Crystal	Symmetry	Theory	Result
KTlAgTaSe$_{4}$	I222, no. 23	TM	volume of the conventional unit cell (16 atoms) 421.8 Å³; volume per atom 26.36 Å³
K$_{2}$LiCoH$_{6}$	Fm-3m, no. 225	r2SCAN meta-GGA	unit-cell volume (Z = 4) 445.2 Å³
Cr2AlSi3	P4mm	r2SCAN meta-GGA	unit cell volume 72.72 Å³; number of formula units Z 1
Y$_{4}$AsTe$_{3}$	Cmmm, no. 65	r²SCAN+rVV10	unit cell volume (16 atoms) 446.7 Å³
CoPt$_{3}$Al$_{4}$	Im-3m, no. 229	EAM (force field)	unit-cell volume 232.4 Å³; number of formula units Z 2
BaPt$_{2}$BiSb	P2$_{1}$/m, no. 11	DFT (PBEsol)	unit-cell volume 245.7 Å³; number of formula units Z 2; volume per atom 24.57 Å³
hexagonal Sb2Te	P-3m1	vdW-DF-cx	unit cell volume 279.5 Å³; number of atoms in the cell 9; volume per atom 31.06 Å³
famatinite Cu3SbS4	I-42m	DFT (PBEsol)	cell volume (16 atoms) 303.2 Å³
Cd4STe3	Amm2	PET-OMat-S (machine-learned potential)	unit cell volume (16 atoms) 538.1 Å³
Sc$_{2}$NiCu	Fm-3m, no. 225	r2SCAN meta-GGA	unit cell volume 259.8 Å³; number of formula units Z 4
Pt$_{2}$NiCu	P-6m2, no. 187	EAM (force field)	volume of the conventional unit cell 50.48 Å³; number of atoms in the cell 4
Cd$_{3}$Zn$_{3}$S$_{2}$Se$_{4}$	P3m1, no. 156	PET-OMat-S (machine-learned potential)	volume of the conventional unit cell (12 atoms) 305.9 Å³
La$_{2}$BiAlO$_{6}$	P4/mmm, no. 123	DFT (PBE)	unit cell volume (10 atoms) 144.5 Å³; volume per atom 14.45 Å³
dhcp Al	P63/mmc	DFT (PBE)	unit cell volume (4 atoms) 66.02 Å³
Ru$_{8}$Si$_{3}$Ge$_{9}$	P1, no. 1	DFT (PBEsol)	cell volume 293.7 Å³; number of atoms in the cell 20
rocksalt lithium iodide	-	PET-OMAD-S (machine-learned potential)	unit cell volume (Z = 4) 205.2 Å³
Sc$_{5}$PdNi$_{4}$	P4/mmm, no. 123	SevenNet-0 (machine-learned potential)	unit-cell volume (10 atoms) 163.2 Å³; volume per atom 16.32 Å³
Th$_{2}$CBi$_{2}$	R-3m, no. 166	r²SCAN+rVV10	unit cell volume (hexagonal axes) 419.7 Å³; number of atoms in the cell 15
CaPt$_{2}$O$_{4}$	P4$_{2}$/mmc, no. 131	r2SCAN meta-GGA	conventional cell volume 184.7 Å³; number of formula units Z 2
Ga$_{4}$NP$_{3}$	P-4m2, no. 115	GFN1-xTB (tight binding)	unit-cell volume (Z = 1) 160.0 Å³; volume per atom 20.01 Å³
Ca$_{9}$La$_{2}$O$_{12}$	P-3m1, no. 164	HSE06 hybrid DFT	cell volume V 352.1 Å³; number of formula units Z 1
Ba$_{6}$Bi$_{2}$AsS	P2$_{1}$/c, no. 14	r²SCAN+rVV10	unit cell volume 854.0 Å³; number of formula units Z 2; volume per atom 42.70 Å³
Nd$_{3}$Au$_{3}$Bi$_{4}$	I-43d, no. 220	HSE06+D3	volume of the unit cell (Z = 4) 1010 Å³
MgSnO	Pmma, no. 51	r²SCAN+rVV10	volume of the unit cell 1190 Å³; number of formula units Z 26; volume per atom 15.26 Å³
silver	C2/m, no. 12	EAM (force field)	volume of the conventional unit cell (2 atoms) 34.21 Å³; volume per atom 17.10 Å³
CuAu-ordered InGaP$_{2}$	-	DFT (PBEsol)	conventional cell volume (4 atoms) 91.48 Å³
TaNbC2	P63/mmc	r2SCAN meta-GGA	cell volume 89.12 Å³; number of atoms in the cell 8
NaYAs$_{2}$O$_{7}$	C2, no. 5	DFT (PBEsol)	unit cell volume 317.1 Å³; number of formula units Z 2
orthorhombic La2CoO4	Cmce	r2SCAN meta-GGA	unit cell volume (Z = 4) 385.8 Å³; volume per atom 13.78 Å³
AuAgGa$_{4}$	Pmn2$_{1}$, no. 31	DFT (PBEsol)	unit cell volume (Z = 2) 211.0 Å³
Zn$_{2}$Ni$_{11}$O$_{13}$	Immm, no. 71	r²SCAN+U	cell volume V 480.5 Å³; number of formula units Z 2
Rb$_{4}$SmTm$_{3}$Se$_{8}$	R-3m, no. 166	r²SCAN+rVV10	unit cell volume (hexagonal axes) 1427 Å³; number of atoms in the cell 48